Computed values

crystal; symmetry; functional; result
SrPt2Si; R-3m; r2SCAN; "conventional cell volume (hexagonal axes) 254.8 Å³; number of formula units Z 3"
ZrFeH3; Cmcm; r2SCAN; "conventional cell volume 160.8 Å³; number of atoms in the cell 20"